Simulation summary

At the r2SCANh level, Zn<sub>18</sub>Mg<sub>17</sub>PbSe<sub>18</sub>S<sub>18</sub> (space group P3m1) shows an atomic volume of 23.0 Å³/atom.
According to PET-OMat-S+D3(BJ) (machine-learned potential), CdPbF<sub>4</sub> (space group P4/mmm) (at 5 GPa) has an atomic volume of 14.6 Å³/atom.
According to r2SCAN, Tl<sub>3</sub>CdK<sub>2</sub> (space group Cm) has an atomic volume of 33.6 Å³/atom.
According to r2SCAN, Au<sub>6</sub>CuSb (space group P4/mmm) has an atomic volume of 17.9 Å³/atom.